Calculated properties

Tl6In3Br14 in P3 by r2SCAN+rVV10 shifted to the HSE06 gap => computed blueshift of the absorption onset from the bandgap 0.04 eV, energy at which direct absorption first reaches 10 per micrometre 3.60 eV, direct-transition absorption coefficient α(589 nm) 0.42 per μm, ideal solar conversion efficiency of a 0.5 micron thick PV cell without phonon-assisted absorption 7.1 %
triclinic GaRhNi4 in P-1, triclinic by DFT (r2SCAN) => magnetization M 0.40 Bohr magnetons per atom
ZrGeF6 in Cmme by r2SCAN+rVV10 => hole mass along the b-axis 1.0 m0, effective mass of holes in the c direction 1.5 m0, a-axis hole mass mh,a 22 m0
rhombohedral FeCa3O6 in R-3, rhombohedral by r2SCANh (remark: the magnetic order is undecided) => magnetization M 0.40 Bohr magnetons per atom
cubic OsSr2LiO6 in Fm-3m, cubic by DFT (r2SCAN) => site-resolved magnetic moment (Os) 0.44 μ_B, site-resolved magnetic moment (O) 0.03 μ_B
Sr3CeTh2N6 in C2/m by DFT (r2SCAN) => mean Bader charge on strontium atoms 1.44 e, mean Bader charge on cerium atoms 1.99 e, mean Bader charge on thorium atoms 2.34 e, mean Bader charge on nitrogen atoms -1.83 e
monoclinic AlIn2YSe6 in C2/c, monoclinic by r2SCAN+rVV10 => atomic volume 27.9 Å³/atom
2H-silver cobaltite in P63/mmc, hexagonal, T = 300 K by r2SCAN+U => a-axis lattice thermal conductivity 99 W/(m·K), κL along b 99 W/(m·K), κ_lat (c axis) 44 W/(m·K)
triclinic Nb2Li8O9 in P-1, triclinic by DFT (r2SCAN) => computed Eg^dir 3.89 eV
monoclinic InSr2F7 in P21/c, monoclinic, holes by HSE06 + SOC (remark: The holes are so heavy that they may hop rather than move in bands, which the calculation assumes) => (S²σ/τ)_max at T = 600 K 1.8 ×10¹⁰ W/(m K² s), (S²σ/τ)_max at T = 900 K 2.2 ×10¹⁰ W/(m K² s)
trigonal MnCu2Cs3Br9 in P-3m1, trigonal by r2SCAN+U+rVV10 => volume magnetization μ0M 0.081 T, Fermi-level spin polarization 90 %
triclinic C9H8ClNO3 in P-1, triclinic by r2SCAN+rVV10 => average Bader volume of C 9.4 Å^3, average Bader volume of H 6.1 Å^3, average Bader volume of O 15.5 Å^3, average Bader volume of N 14.7 Å^3, average Bader volume of Cl 28.5 Å^3
monoclinic CrSrF6 in C2/m, monoclinic by hybrid DFT (HSE06) => computed Eg 2.99 eV
IrSi on Si(110), with W segregation by DFT (r2SCAN) => specific interfacial energy 1.15 J m-2
orthorhombic AgSbSn in Pmc21, orthorhombic by DFT (r2SCAN) => average DOS within approximately ±0.4 eV of the Fermi level 0.384 states/eV per atom, free-carrier plasma energy averaged over all directions 6.486 eV, product of resistivity and electron mean free path, averaged over directions 12.86 10⁻¹⁶ Ω m²
tetragonal BiAlPd2 in P4/mmm, tetragonal by DFT (r2SCAN) => bare Drude plasma energy 6.35 eV, lowest bare plasma energy over all polarisations 4.96 eV, lowest plasmon excitation energy 11.62 eV, −ε′/ε″ (633 nm) 0.18, solar-weighted absorptance of an optically thick sample 34 %, daylight transmission at 10 nm thickness 18 %
hexagonal Mn3Ge in P63/mmc by DFT (r2SCAN) (remark: without LO-TO splitting) => highest optical phonon frequency at Γ 275 1/cm
monoclinic PtY2Ge2 in C2/m, monoclinic by DFT (r2SCAN) => elastic constant C11 184 GPa, elastic constant C12 71.1 GPa, elastic constant C13 58.3 GPa, elastic constant C22 188 GPa, elastic constant C23 70.8 GPa, elastic constant C33 165 GPa
orthorhombic FeLiNa4F8 in Cmmm, orthorhombic by hybrid DFT (HSE06) => maximum magnitude of the atomic-sphere moment μ(Fe) 4.11 μ_B
RbTl2NbBr8 in P2/m by DFT (r2SCAN) => r²SCAN bandgap excluding SOC 0.76 eV
orthorhombic SnNiSrAs in Cmcm, orthorhombic by DFT (r2SCAN) => ρλ figure of merit along the worst transport axis 29.5 ×10⁻¹⁶ Ω m²
monoclinic ScYLi2Te4 in P2/m, monoclinic by r2SCAN+rVV10 => average Bader volume of Li 4.2 Å^3, average Bader volume of Y 16.0 Å^3, average Bader volume of Sc 12.0 Å^3, average Bader volume of Te 45.1 Å^3
orthorhombic Al3Ga2InAs6 in Pmm2, orthorhombic by GFN1-xTB (tight binding) => atomic volume 23.0 Å³/atom
2H-moly disulfide in P63/mmc, hexagonal, electrons by PBEsol on HSE06 bands + SOC (remark: The mobility isn't shown to be converged with the carriers' mesh of wavevectors) => effective DOS N_eff (T = 300 K) 13 ×10¹⁹ per cm³, modeled Seebeck coefficient at a carrier concentration of 1 × 10¹⁸ cm⁻³ and 300 K -550 μV K⁻¹, calculated maximum power factor S²σ at T = 300 K 52 μW/(cm K²), electronic contribution to the dielectric constant 10.8, εs 10.9
HfZrNbTe6 in P3m1, -0.8% biaxial strain in the (0001) plane by r2SCAN+rVV10 (remark: without LO-TO splitting) => highest optical phonon frequency at Γ 242 1/cm
tetragonal CdCuAgSiSe4 in I-4, tetragonal by DFT (r2SCAN) => electronic contribution to the dielectric constant 8.09, ε_ion 3.03, refractive index 2.84, Δn 0.000, below-gap reflectance 0.230, electronic part of the polarisability (αel) 32.1 Å³ per formula unit
monoclinic Al2Ag2TeS3 in C2, monoclinic, Si dopant on an Al site by DD-RSH-CAM => trap level Et − Ev (+/-) 2.59 eV, trap depth Ec − Et (+/-) 0.52 eV
ilmenite nickel titanium trioxide in R-3, rhombohedral by r2SCAN+U => bulk modulus B0 201 GPa
tetragonal AuCaAs in P4/nmm, tetragonal by DFT-PBEsol => atomic volume 21.2 Å³/atom
ZrW3Si2 in Fmm2 by DFT (r2SCAN) => average DOS within approximately ±0.2 eV of the Fermi level 0.726 states/eV per atom
GaLiSi2O6 clinopyroxene in C2/c, monoclinic by DFT (r2SCAN) => me* at 7° from a 0.43 m0, electron m* (∥ b) 0.46 m0, electron m* at 7° relative to the a–b plane normal 0.50 m0
orthorhombic Ag2V in Immm, orthorhombic by WC (remark: not the ground state; doubtful) => computed Eg 0.00 eV